According to r2SCAN, monoclinic CuO16W4Zn3 (P2, No. 3) has an upper-bound estimate of the polarization reversal barrier Eb of 116 meV/atom, an upper bound to the double-well depth of the polar distortion of 116 meV/atom and an E_nonpolar − E_polar of 116 meV/atom. According to r2SCAN+U, monoclinic Al3CrO6 (Pc, No. 7) has an upper-bound estimate of the polarization reversal barrier Eb of 217 meV/atom, an upper bound to the double-well depth of the polar distortion of 217 meV/atom, an upper bound on the ideal switching field of 53.4 MV/cm and an E_nonpolar − E_polar of 217 meV/atom.